Simulation summary

tetragonal Y₂InGe₂ (space group P4/mbm) by r2SCAN -> magnetic moment per formula unit 0.00 μB
Ti3Sn2W2O16 (space group Aea2) by r2SCAN+rVV10 -> magnetic moment per formula unit 0.00 μB
PrAuSb2 (space group P4/nmm) by r2SCAN+rVV10 (remark: 4f moments left out) -> magnetic moment per formula unit 0.00 μB
orthorhombic InAl₂As₃ (space group Pmn2₁) by r2SCAN+rVV10 -> magnetic moment per formula unit 0.00 μB
orthorhombic Tl₂UO₄ (space group Pbam) by r2SCAN -> magnetic moment per formula unit 0.00 μB
tetragonal EuCo₂P₂ (space group I4/mmm) by HSE06 -> magnetic moment per formula unit 8.77 μB
tetragonal HfAu₂ (space group I4/mmm) by r2SCANh -> magnetic moment per formula unit 0.29 μB
tetragonal ZnGa₂SiAs₄ (space group I4̄) by r2SCAN -> magnetic moment per formula unit 0.00 μB
Ag23Au(BO4)(AsO4)7 (space group P1) by r2SCAN -> magnetic moment per formula unit 0.00 μB
kagome FeSn (space group P6/mmm) by r2SCAN -> magnetic moment per formula unit 2.39 μB
Zn2SnSiN4 (space group Pc) by HSE06 -> magnetic moment per formula unit 0.00 μB
tetragonal Cu₄GaNbO₈ (space group I4̄m2) by AM05 (remark: another spin order may be lower) -> magnetic moment per formula unit 3.47 μB